compound & symmetry & case & functional & result \\
\hline
trigonal Y$_2$H$_2$Br$_3$Cl & P3m1, no. 156 & - & r2SCAN+rVV10 shifted to the HSE06 gap & ordinary index n$_o$ at 589 nm (E ⊥ c) 2.14; refractive index n$_c$ at 589 nm 2.04 \\
rhombohedral GaAlP$_2$ & R3m, no. 160 & antisite P on the Ga sublattice, at the allowed chemical potentials that minimize its formation energy & r2SCAN with HSE06 band edges & formation energy at the VBM for charge state +2 -0.41 eV; formation energy at the VBM for charge state +1 0.72 eV; formation energy at the VBM for charge state 0 2.06 eV; formation energy at the VBM for charge state -1 4.17 eV; formation energy at the VBM for charge state -2 6.69 eV \\